First-principles data

TlCu$_{3}$Te$_{3}$ [Immm, no. 71]
functional: PBEsol
average linear CTE at room temperature from full quasi-harmonic PBEsol calculations: 30.4 ×10⁻⁶ K⁻¹
proportion of the expansion from γ > 0 modes offset by γ < 0 modes at room temperature in PBEsol: 0.0 %
(∂T/∂P)_S at room temperature from PBEsol: 13.1 K/GPa

rocksalt neodymium phosphide
functional: PBEsol, fully quasi-harmonic
average linear CTE at room temperature from full quasi-harmonic PBEsol calculations: 9.3 ×10⁻⁶ K⁻¹

Cu3Ge4As7 [C2]
functional: PBEsol
average linear CTE at room temperature from full quasi-harmonic PBEsol calculations: 6.5 ×10⁻⁶ K⁻¹
proportion of the expansion from γ > 0 modes offset by γ < 0 modes at room temperature in PBEsol: 27 %

Al$_{3}$B$_{4}$N [Cm, no. 8]
functional: PBEsol, fully quasi-harmonic
average linear CTE at room temperature from full quasi-harmonic PBEsol calculations: 5.6 ×10⁻⁶ K⁻¹